## Ag1 In5 S8 (F-43m, no. 216), temp. 600 K
r2SCAN results
100 × F$_{cubic}$/F$_{harmonic}$ at classical thermal displacements: 28
percent of heat-carrying phonon scattering due to four-phonon processes: 16
off-diagonal contribution to lattice thermal conductivity in percent: 23

## Cu1 La1 P2 Zn1 (P3m1, no. 156), temp. 600 K
r2SCAN results
100 × F$_{cubic}$/F$_{harmonic}$ at classical thermal displacements: 29
percent of heat-carrying phonon scattering due to four-phonon processes: 36
off-diagonal contribution to lattice thermal conductivity in percent: 6

## Ba1 Se1 Sr1 Te1 (R3m, no. 160), temp. 600 K
r²SCAN+rVV10 results
100 × F$_{cubic}$/F$_{harmonic}$ at classical thermal displacements: 27
percent of heat-carrying phonon scattering due to four-phonon processes: 20
off-diagonal contribution to lattice thermal conductivity in percent: 5

## Ca3 In2 P4 (Pnnm, no. 58), temp. 300 K
r2SCAN results
100 × F$_{cubic}$/F$_{harmonic}$ at classical thermal displacements: 19
percent of heat-carrying phonon scattering due to four-phonon processes: 14
off-diagonal contribution to lattice thermal conductivity in percent: 9

## O3 Pb1 Zr1 (P2$_{1}$/c, no. 14), temp. 300 K
r2SCAN results
100 × F$_{cubic}$/F$_{harmonic}$ at classical thermal displacements: 16
percent of heat-carrying phonon scattering due to four-phonon processes: 8
off-diagonal contribution to lattice thermal conductivity in percent: 17

## pyrochlore Ca$_{2}$Sb$_{2}$O$_{7}$, temp. 600 K
r2SCAN results
100 × F$_{cubic}$/F$_{harmonic}$ at classical thermal displacements: 19
percent of heat-carrying phonon scattering due to four-phonon processes: 9
off-diagonal contribution to lattice thermal conductivity in percent: 11

## As1 Bi2 S2 (C2/m, no. 12), temp. 300 K
r²SCAN+rVV10 results
100 × F$_{cubic}$/F$_{harmonic}$ at classical thermal displacements: 18
percent of heat-carrying phonon scattering due to four-phonon processes: 12
off-diagonal contribution to lattice thermal conductivity in percent: 6

## Br1 La1 O1 (P4/nmm, no. 129), temp. 600 K
r2SCAN results
100 × F$_{cubic}$/F$_{harmonic}$ at classical thermal displacements: 20
percent of heat-carrying phonon scattering due to four-phonon processes: 15
off-diagonal contribution to lattice thermal conductivity in percent: 8

## double perovskite La$_{2}$MgZrO$_{6}$, temp. 600 K
r2SCAN results
100 × F$_{cubic}$/F$_{harmonic}$ at classical thermal displacements: 20
percent of heat-carrying phonon scattering due to four-phonon processes: 12
off-diagonal contribution to lattice thermal conductivity in percent: 30

## Ba1 O6 Pd1 Se2 (C2/c, no. 15), temp. 300 K
r2SCAN results
100 × F$_{cubic}$/F$_{harmonic}$ at classical thermal displacements: 17
percent of heat-carrying phonon scattering due to four-phonon processes: 26
off-diagonal contribution to lattice thermal conductivity in percent: 20

## F2 Mo1 O2 (Cmcm, no. 63), temp. 300 K
r²SCAN+rVV10 results
100 × F$_{cubic}$/F$_{harmonic}$ at classical thermal displacements: 14
percent of heat-carrying phonon scattering due to four-phonon processes: 19
off-diagonal contribution to lattice thermal conductivity in percent: 5

## Ir1 O2 (P4$_{2}$/mnm, no. 136), temp. 600 K
r2SCAN results
100 × F$_{cubic}$/F$_{harmonic}$ at classical thermal displacements: 15
percent of heat-carrying phonon scattering due to four-phonon processes: 9
off-diagonal contribution to lattice thermal conductivity in percent: 0.00

## P2 Zn1 (Pna2$_{1}$, no. 33), temp. 300 K
r2SCAN results
100 × F$_{cubic}$/F$_{harmonic}$ at classical thermal displacements: 16
percent of heat-carrying phonon scattering due to four-phonon processes: 6
off-diagonal contribution to lattice thermal conductivity in percent: 0.00

## PdS2O7 (P21/c), at 300 K
r2SCAN results
100 × F$_{cubic}$/F$_{harmonic}$ at classical thermal displacements: 14

## Ca6 O8 Pt1 (Fm-3m, no. 225), temp. 300 K
r2SCAN results
100 × F$_{cubic}$/F$_{harmonic}$ at classical thermal displacements: 17
percent of heat-carrying phonon scattering due to four-phonon processes: 4
off-diagonal contribution to lattice thermal conductivity in percent: 3

## P2 Sr3 (I-42d, no. 122), temp. 600 K
r²SCAN+rVV10 results
100 × F$_{cubic}$/F$_{harmonic}$ at classical thermal displacements: 24
percent of heat-carrying phonon scattering due to four-phonon processes: 12
off-diagonal contribution to lattice thermal conductivity in percent: 40

## N3 Sr2 Ta1 (C2/c, no. 15), temp. 600 K
r2SCAN results
100 × F$_{cubic}$/F$_{harmonic}$ at classical thermal displacements: 21
percent of heat-carrying phonon scattering due to four-phonon processes: 17
off-diagonal contribution to lattice thermal conductivity in percent: 36

## CsPt2Se3 (R-3m), at 600 K
r²SCAN+rVV10 results
100 × F$_{cubic}$/F$_{harmonic}$ at classical thermal displacements: 25
percent of heat-carrying phonon scattering due to four-phonon processes: 17
off-diagonal contribution to lattice thermal conductivity in percent: 10

## Al1 Cu1 Fe1 O4 (P2$_{1}$, no. 4), temp. 600 K
r²SCAN+U results
100 × F$_{cubic}$/F$_{harmonic}$ at classical thermal displacements: 22
percent of heat-carrying phonon scattering due to four-phonon processes: 16
off-diagonal contribution to lattice thermal conductivity in percent: 26

## Y2Se3 (Fddd), at 600 K
r²SCAN+rVV10 results
100 × F$_{cubic}$/F$_{harmonic}$ at classical thermal displacements: 25
percent of heat-carrying phonon scattering due to four-phonon processes: 8
off-diagonal contribution to lattice thermal conductivity in percent: 14

## LiBeSb (P63mc), at 300 K
r2SCAN results
100 × F$_{cubic}$/F$_{harmonic}$ at classical thermal displacements: 20
percent of heat-carrying phonon scattering due to four-phonon processes: 17
off-diagonal contribution to lattice thermal conductivity in percent: 1

## CaGeIrO6 (P-31c), at 300 K
r2SCAN results
100 × F$_{cubic}$/F$_{harmonic}$ at classical thermal displacements: 14
percent of heat-carrying phonon scattering due to four-phonon processes: 4
off-diagonal contribution to lattice thermal conductivity in percent: 3

## Ba2 Cl1 Cs1 S4 Sn1 (I4/mcm, no. 140), temp. 600 K
r²SCAN+rVV10 results
100 × F$_{cubic}$/F$_{harmonic}$ at classical thermal displacements: 29
percent of heat-carrying phonon scattering due to four-phonon processes: 14
off-diagonal contribution to lattice thermal conductivity in percent: 30

## O2 V1 (P-1, no. 2), temp. 600 K
r²SCAN+U results
100 × F$_{cubic}$/F$_{harmonic}$ at classical thermal displacements: 22
percent of heat-carrying phonon scattering due to four-phonon processes: 17
off-diagonal contribution to lattice thermal conductivity in percent: 37